With r2SCAN+rVV10, we obtain for P4/nmm BiOBr(001) on Fm-3m GeTe(100) a W_sep of 0.26 J m-2 and a shortest interatomic distance across the interface of 3.61 angstrom.
With r2SCAN+rVV10, we obtain for PbI2(0001) [P63mc] [4H polytype] with a La3TaO7(110) [Cmcm] overlayer a W_sep of 0.436 J m-2, a shortest interatomic distance across the interface of 2.12 angstrom and an interface dipole Δ of -0.911 eV.
With r2SCAN+rVV10, we obtain for BN(110) [F-43m] with an Y2MoO6(100) [C2/c] overlayer a W_sep of 1.34 J m-2, a shortest interatomic distance across the interface of 1.49 angstrom and an interface dipole Δ of -2.67 eV.
With r2SCAN+rVV10, we obtain for MgO(100) [Fm-3m] with a ThS2(100) [Pnma] overlayer, lattice match 2 a W_sep of 0.299 J m-2, a shortest interatomic distance across the interface of 2.71 angstrom and an interface dipole Δ of 0.0933 eV.
Calculations on Pnma PdSi(011) on Pna21 BeSiN2(100) with r2SCAN+rVV10 (remark: this method failed a lab check: work of separation) yield a W_sep of 2.18 J m-2.
Calculations on CsCuO(110) [Cmcm] with a MgAl2Se4(0001) [R-3m] overlayer with r2SCAN+rVV10 yield a W_sep of 0.200 J m-2, a shortest interatomic distance across the interface of 3.63 angstrom and an interface dipole Δ of 1.75 eV.
Calculations on Ge2As2Te5(0001) [P-3m1] with a MoTe2(001) [P21/m] overlayer with r2SCAN+rVV10 (remark: this method failed a lab check: work of separation) yield a W_sep of 0.30 J m-2.
Calculations on Ccce AuSn4(010) on P42/mnm CoF2(110) with r2SCAN+rVV10 (remark: this method failed a lab check: work of separation) yield a W_sep of 0.52 J m-2.
Calculations on Ca(110) [Fm-3m] with a HoRh(110) [Pm-3m] overlayer with r2SCAN+rVV10 yield a W_sep of 1.65 J m-2, a shortest interatomic distance across the interface of 2.95 angstrom and a contact potential of 0.82 eV.
Calculations on InS(100) [Pnnm] with a NaCl(110) [Fm-3m] overlayer with r2SCAN+rVV10 yield a W_sep of 0.198 J m-2, a shortest interatomic distance across the interface of 2.81 angstrom and an interface dipole Δ of -1.13 eV.
With r2SCAN+rVV10, we obtain for Zr3GeO8(001) [I-42m] with a KI(100) [Fm-3m] overlayer a W_sep of 0.397 J m-2, a shortest interatomic distance across the interface of 2.96 angstrom and an interface dipole Δ of -1.00 eV.
Calculations on the Cu(111)/MnP-structured IrSi(010) interface with r2SCAN+rVV10 yield a W_sep of 3.41 J m-2, a Wad (capped at 2γ_metal) of 3.41 J m-2 and a film–substrate separation of 1.92 angstrom.
With r2SCAN+rVV10, we obtain for Cu2ZnGeTe4(001) [I-4] with a PdSe(001) [P42/mbc] overlayer a W_sep of 0.969 J m-2 and a shortest interatomic distance across the interface of 2.42 angstrom.
Calculations on KAuO2(011) [Pmmm] with an Y2BiO2(101) [I4/mmm] overlayer with r2SCAN+rVV10 (remark: this method failed a lab check: work of separation) yield a W_sep of 1.77 J m-2.
Calculations on ZnCN2(110) [I-42d] with a ZnWO4(010) [P2/c] overlayer with r2SCAN+rVV10 yield a W_sep of 0.63 J m-2, a shortest interatomic distance across the interface of 2.00 angstrom and an interface dipole Δ of -0.80 eV.
With r2SCAN+rVV10, we obtain for Th3N4(0001) [R-3m] with a BaO(100) [Fm-3m] overlayer a W_sep of 0.793 J m-2, a shortest interatomic distance across the interface of 2.24 angstrom and an interface dipole Δ of -2.03 eV.
With r2SCAN+rVV10, we obtain for YScO3(001) [Pnma] with a ZnSe(110) [F-43m] overlayer a W_sep of 1.30 J m-2, a shortest interatomic distance across the interface of 1.95 angstrom and an interface dipole Δ of 0.88 eV.
Calculations on Im-3m Li(100) on Fm-3m HfC(100) with r2SCAN+rVV10 yield a W_sep of 1.57 J m-2, a shortest interatomic distance across the interface of 2.04 angstrom and a contact potential of -1.12 eV.
With r2SCAN+rVV10, we obtain for HgCdTe2(001) [P-4m2] [zincblende (100)] with a PaAs(100) [Fm-3m] overlayer (remark: this method failed a lab check: work of separation) a W_sep of 0.98 J m-2.
Calculations on SrO(100) [Fm-3m] with a SrSb2O6(10-12) [P-31m] overlayer with r2SCAN+rVV10 yield a W_sep of 1.02 J m-2, a shortest interatomic distance across the interface of 2.01 angstrom and an interface dipole Δ of 2.33 eV.
With r2SCAN+rVV10, we obtain for Ta3AlC2(0001) [P63/mmc] with a CrO2(101) [P42/mnm] overlayer a W_sep of 4.93 J m-2, a shortest interatomic distance across the interface of 1.97 angstrom and a contact potential of 0.73 eV.
With r2SCAN+rVV10, we obtain for Pd2Si(11-21) [P-62m] with a Nb5Te4(110) [I4/m] overlayer a W_sep of 1.37 J m-2, a shortest interatomic distance across the interface of 2.64 angstrom and a contact potential of -0.98 eV.
Calculations on I4/mmm Dy2O2Te(101) on P42/mnm TiO2(110) with r2SCAN+rVV10 yield a W_sep of 0.999 J m-2, a shortest interatomic distance across the interface of 2.28 angstrom and an interface dipole Δ of -1.70 eV.
Calculations on Pm-3m TiIr3(100) on Fm-3m MgO(100) with r2SCAN+rVV10 (remark: this method failed a lab check: work of separation) yield a W_sep of 1.05 J m-2.
Calculations on ZnGa2Se4(100) [I-4] with a SrTiO3(100) [Pm-3m] overlayer with r2SCAN+rVV10 yield a W_sep of 0.32 J m-2, a shortest interatomic distance across the interface of 3.04 angstrom and an interface dipole Δ of -0.66 eV.
Calculations on FeNi(100) [P4/mmm] with a RuAl(110) [Pm-3m] overlayer with r2SCAN+rVV10 yield a W_sep of 4.62 J m-2, a shortest interatomic distance across the interface of 2.38 angstrom and a contact potential of 0.32 eV.
Calculations on the Sr(001)/ZrO2(001) (baddeleyite type) interface with r2SCAN+rVV10 (remark: this method failed its lab check) yield a W_sep of 1.36 J m-2, a Wad (capped at 2γ_metal) of 0.84 J m-2 and an equilibrium wetting angle θeq of 0 degrees.
With r2SCAN+rVV10, we obtain for Mg2Si(111) [Fm-3m] with a NbGa3(001) [I4/mmm] overlayer (remark: this method failed a lab check: work of separation) a W_sep of 1.38 J m-2.
With r2SCAN+rVV10, we obtain for Cu2CdSnS4(103) [I-42m] with an AlAs(110) [F-43m] overlayer, lattice match 3 a W_sep of 0.956 J m-2, a shortest interatomic distance across the interface of 2.27 angstrom and an interface dipole Δ of 0.377 eV.
With r2SCAN+rVV10, we obtain for CuInSe2(101) [I-42d] with a Si3N4(11-20) [P63/m] overlayer a W_sep of 1.68 J m-2, a shortest interatomic distance across the interface of 1.88 angstrom and an interface dipole Δ of 2.69 eV.
With r2SCAN+rVV10, we obtain for R-3m KTbS2(10-14) on P21/c La2SiO5(010) a W_sep of 0.765 J m-2, a shortest interatomic distance across the interface of 2.17 angstrom and an interface dipole Δ of 0.302 eV.
Calculations on MoB2(01-12) [R-3m] with a Pd2B(110) [Pnnm] overlayer with r2SCAN+rVV10 yield a W_sep of 4.07 J m-2, a shortest interatomic distance across the interface of 2.18 angstrom and a contact potential of 0.07 eV.